Simulation summary

With BSE on r2SCAN, we obtain for K4Na2O6Te (No. 14) a linear dichroism of the O K edge of 4.88 Mb and a depth of the O K edge's first peak under the conduction band by the Bethe-Salpeter equation of 1.9 eV.